Simulation summary

DFT (r2SCAN) predicts that La5Au2Si2 [Cmce] has an energy above hull (E_hull) of 36 meV atom⁻¹, a cohesive energy of 4.74 eV atom⁻¹, a density of states at the Fermi level of 0.86 per eV per atom, a Sommerfeld constant without mass enhancement of 18.36 mJ/(mol K²), a ρ of 7.43 g/cc and an energy of formation including the spin-orbit interaction of -0.776 eV atom⁻¹. DFT (r2SCAN) gives LiBaAgGeS4 [I-4] an entropy of lattice vibrations at 50 K of 38.4 J/(mol K), an entropy of lattice vibrations at 100 K of 98.4 J/(mol K), an entropy of lattice vibrations at 200 K of 196.0 J/(mol K), an entropy of lattice vibrations at 298 K of 265.6 J/(mol K), an entropy of lattice vibrations at 600 K of 397.6 J/(mol K) and an entropy of lattice vibrations at 1000 K of 498.4 J/(mol K). r2SCAN, harmonic, at constant volume gives LiVO3 [R3c] a harmonic heat capacity CV at 298 K (r2SCAN) of 90.0 J/(mol K). DFT (r2SCAN) gives CuMgSrGe2 [I-4m2, no. 119] an energy above hull (E_hull) of 34 meV atom⁻¹, a cohesive energy of 3.48 eV atom⁻¹, a density of states at the Fermi level of 0.23 per eV per atom, a Sommerfeld constant without mass enhancement of 2.70 mJ/(mol K²) and a ρ of 5.17 g/cc. DFT (r2SCAN) predicts that Nb5Te [Cmmm, no. 65] has an energy above hull (E_hull) of 75 meV atom⁻¹, a cohesive energy of 5.84 eV atom⁻¹, a density of states at the Fermi level of 0.62 per eV per atom, a Sommerfeld constant without mass enhancement of 8.82 mJ/(mol K²), a ρ of 8.86 g/cc and an energy of formation including the spin-orbit interaction of -0.095 eV atom⁻¹. PET-MAD, harmonic, on a structure that the potential relaxed and DFT didn't predicts that Sn3AlAg2Ge3 [Pmma, no. 51] has an upper edge divided by lower edge of the lowest-frequency gap in the phonon spectrum computed with a machine-learning force field (1 without a gap) of 1, a zero-point vibrational energy (ZPVE) from a machine-learning interatomic potential of 26.3 meV atom⁻¹ and a harmonic lattice entropy at 298 K from ML force field phonons of 360.9 J/(mol K). r2SCAN+rVV10 gives MgAsS3 [C2/m, no. 12] an entropy of lattice vibrations at 50 K of 10.5 J/(mol K), an entropy of lattice vibrations at 100 K of 38.5 J/(mol K), an entropy of lattice vibrations at 200 K of 93.5 J/(mol K), an entropy of lattice vibrations at 298 K of 135.0 J/(mol K), an entropy of lattice vibrations at 600 K of 216.5 J/(mol K) and an entropy of lattice vibrations at 1000 K of 279.0 J/(mol K). DFT (r2SCAN) gives AlAu6Ba [P4/mmm, no. 123] an energy above hull (E_hull) of 87 meV atom⁻¹, a cohesive energy of 3.68 eV atom⁻¹, a density of states at the Fermi level of 0.38 per eV per atom, a Sommerfeld constant without mass enhancement of 7.28 mJ/(mol K²), a ρ of 12.82 g/cc and an energy of formation including the spin-orbit interaction of -0.407 eV atom⁻¹. DFT (r2SCAN) predicts that CaNiAs2 [Cmcm] has an energy above hull (E_hull) of 38 meV atom⁻¹, a cohesive energy of 3.88 eV atom⁻¹, a density of states at the Fermi level of 0.36 per eV per atom, a Sommerfeld constant without mass enhancement of 3.36 mJ/(mol K²) and a ρ of 5.52 g/cc. DFT (r2SCAN) predicts that NiLa2Si3 [Fmmm, no. 69] has an energy above hull (E_hull) of 6 meV atom⁻¹, a cohesive energy of 5.29 eV atom⁻¹, a density of states at the Fermi level of 0.66 per eV per atom, a Sommerfeld constant without mass enhancement of 9.30 mJ/(mol K²) and a ρ of 5.51 g/cc. r2SCAN+U gives FeTeO3F [P21/c, no. 14] an entropy of lattice vibrations at 50 K of 9.6 J/(mol K), an entropy of lattice vibrations at 100 K of 33.6 J/(mol K), an entropy of lattice vibrations at 200 K of 84.6 J/(mol K), an entropy of lattice vibrations at 298 K of 127.2 J/(mol K), an entropy of lattice vibrations at 600 K of 218.4 J/(mol K) and an entropy of lattice vibrations at 1000 K of 291.6 J/(mol K). DFT (r2SCAN) gives tetragonal OsCoSr2O6 an energy above hull (E_hull) of 0.0 meV atom⁻¹, a cohesive energy of 5.45 eV atom⁻¹, a density of states at the Fermi level of 0.20 per eV per atom, a Sommerfeld constant without mass enhancement of 4.7 mJ/(mol K²), a ρ of 7.14 g/cc and an energy of formation including the spin-orbit interaction of -2.104 eV atom⁻¹.